r2SCAN predicts that TlPrMo2O8 in P4/nnc has a number of electrons in occupied 6s states per Tl atom of 1.9, a barycentre of the filled part of the Tl 6s band referenced to the valence band edge Ev of -2.39 eV, a number of electrons in occupied 6p states per Tl atom of 0.4, a barycentre of the filled part of the Tl 6p band referenced to the valence band edge Ev of -2.55 eV, a number of electrons in occupied 5d states per Pr atom of 1.1 and a barycentre of the filled part of the Pr 5d band referenced to the valence band edge Ev of -2.98 eV.

r2SCAN gives TaAu5 in C2/m, no. 12 a number of electrons in occupied 5d states per Ta atom of 4.1, a mean energy of the filled tantalum 5d states measured from the Fermi level of -2.80 eV, a number of electrons in occupied 5d states per Au atom of 9.7 and a mean energy of the filled gold 5d states measured from the Fermi level of -4.70 eV.

r2SCAN predicts that RhIr2B2 in P21/m has a number of electrons in occupied 4d states per Rh atom of 8.2, a mean energy of the filled rhodium 4d states measured from the Fermi level of -2.75 eV, a number of electrons in occupied 5d states per Ir atom of 7.8, a mean energy of the filled iridium 5d states measured from the Fermi level of -3.97 eV, a number of electrons in occupied 2p states per B atom of 2.5 and a mean energy of the filled boron 2p states measured from the Fermi level of -5.51 eV.

r2SCAN+rVV10 gives Sr2Pd3BiSb4 in P-4m2, no. 115 a number of electrons in occupied 4d states per Pd atom of 9.4, a mean energy of the filled palladium 4d states measured from the Fermi level of -3.18 eV, a number of electrons in occupied 6s states per Bi atom of 1.9, a mean energy of the filled bismuth 6s states measured from the Fermi level of -10.84 eV, a number of electrons in occupied 6p states per Bi atom of 3.0 and a mean energy of the filled bismuth 6p states measured from the Fermi level of -3.93 eV.

r2SCAN gives HP-LaPdSn a number of electrons in occupied 5d states per La atom of 2.1, a mean energy of the filled lanthanum 5d states measured from the Fermi level of -2.51 eV, a number of electrons in occupied 4f states per La atom of 0.2, a mean energy of the filled lanthanum 4f states measured from the Fermi level of -2.05 eV, a number of electrons in occupied 4d states per Pd atom of 9.2 and a mean energy of the filled palladium 4d states measured from the Fermi level of -3.56 eV.

r2SCAN+rVV10 gives C17H13ClCuN4O4 in P-1, no. 2 a number of electrons in occupied 3d states per Cu atom of 9.3, a barycentre of the filled part of the Cu 3d band referenced to the valence band edge Ev of -2.33 eV, a number of electrons in occupied 2p states per C atom of 2.6, a barycentre of the filled part of the C 2p band referenced to the valence band edge Ev of -5.38 eV, a number of electrons in occupied 2p states per O atom of 4.5 and a barycentre of the filled part of the O 2p band referenced to the valence band edge Ev of -4.14 eV.

r2SCAN gives U4Ru7Ge6 in Im-3m, no. 229 a number of electrons in occupied 6d states per U atom of 2.8, a mean energy of the filled uranium 6d states measured from the Fermi level of -3.53 eV, a number of electrons in occupied 5f states per U atom of 2.9, a mean energy of the filled uranium 5f states measured from the Fermi level of -0.94 eV, a number of electrons in occupied 4d states per Ru atom of 7.2 and a mean energy of the filled ruthenium 4d states measured from the Fermi level of -2.65 eV.

r2SCAN gives Ga8O5(BO4)(BO3)3 in Cm a number of electrons in occupied 2p states per O atom of 4.9 and a barycentre of the filled part of the O 2p band referenced to the valence band edge Ev of -3.46 eV.

r2SCAN gives LaAg2PuO2Se2 in P4mm a number of electrons in occupied 4p states per Se atom of 4.8 and a barycentre of the filled part of the Se 4p band referenced to the valence band edge Ev of -3.35 eV.

r2SCAN+U predicts that FePtSnO6 in P42nm has a number of electrons in occupied 3d states per Fe atom of 5.6, a mean energy of the filled iron 3d states measured from the Fermi level of -5.99 eV, a number of electrons in occupied 5d states per Pt atom of 7.3, a mean energy of the filled platinum 5d states measured from the Fermi level of -4.37 eV, a number of electrons in occupied 5s states per Sn atom of 0.6 and a mean energy of the filled tin 5s states measured from the Fermi level of -6.98 eV.